Computed values

MgHfFe₂Si₂H₂(001) surface [P4mm, #99] by DFT (PBEsol) -> surface formation energy 1.12 J m-2
Pd₃CuZn₅(112) surface [I4mm, #107] by DFT (r2SCAN) -> surface formation energy 1.31 J m-2
Hf₄C₂O(001) surface [C2/m, #12] by DFT (r2SCAN) -> surface formation energy 1.73 J m-2
SrZnBi₂(112) surface [I4/mmm, #139] by DFT (PBEsol) -> surface formation energy 0.58 J m-2
TiTaCo(105) surface [I4mm, #107] by DFT (PBEsol) -> surface formation energy 2.54 J m-2
Ti₂Os₄SnGe(113) surface [P4/mmm, #123] by DFT (r2SCAN) -> surface formation energy 2.51 J m-2
Sm₂Mo₂C₃(110) surface [C2/m, #12], 9.8 Å film by PET-OMat-S (machine-learned potential) -> surface formation energy 1.68 J m-2
Ca₃ZnO(112) surface [I4/mcm, #140] by DFT (r2SCAN) -> surface formation energy 0.75 J m-2
Fe₄Co₃(0001) surface [R3̄m, #166], 17.0 Å film by MEAM (force field) -> surface formation energy 2.60 J m-2
Sc₂Fe₃Al(101̄1) surface [R3̄m, #166] by DFT (r2SCAN) -> surface formation energy 2.00 J m-2
CrFe₃Ir₄(100) surface [I4/mmm, #139], 3.7 Å film by DFT (LDA) (remark: doubtful: it includes the strain energy of another functional's geometry) -> surface formation energy 3.64 J m-2
CrRu₃(112̄0) surface [P6̄m2, #187], 6.7 Å film by r²SCAN+rVV10 -> surface formation energy 3.53 J m-2
Zn₂RuCl₆(001) surface [C2/m, #12] by r²SCAN+rVV10 -> surface formation energy 0.12 J m-2
NaAlTe₂(120) surface [Pmc2₁, #26] by DFT (r2SCAN) -> surface formation energy 0.24 J m-2
TiGaAl(001) surface [I4₁/amd, #141], 18.0 Å film by DFT (PBEsol) -> surface formation energy 1.78 J m-2
VNiGe(111) surface [Pnma, #62], no spin by DFT (PBEsol) -> surface formation energy 2.02 J m-2
Na3La9O3(BO3)8 [P-62m], (10-10) surface, ending in half a plane of O over 2 La by DFT (r2SCAN) -> surface formation energy 1.28 J m-2
Al₄RhF₁₅(101̄1) surface [R32, #155] by DFT (r2SCAN) (remark: may be polar) -> surface formation energy 1.18 J m-2
Ba₂CaUO₆(010) surface [P2₁/c, #14], 12.2 Å film by DFT (PBEsol) -> surface formation energy 1.09 J m-2
Ti₃AlO(110) surface [Cmcm, #63], 5.8 Å film by WC (remark: doubtful: it includes the strain energy of another functional's geometry) -> surface formation energy 2.32 J m-2
Hf₇ZrO₁₆(010) surface [P1, #1] by DFT (r2SCAN) -> surface formation energy 1.44 J m-2
Cu2In2Te3S [C2], (20-1) surface by r²SCAN+rVV10 -> surface formation energy 0.53 J m-2
Al₇Ge₁₃Si₄Te₈(0001) surface [P3m1, #156] by optB86b-vdW -> surface formation energy 0.12 J m-2
Dy₃Er₃Pb₂B₂(001) surface [Pmmm, #47] by DFT (r2SCAN) -> surface formation energy 1.14 J m-2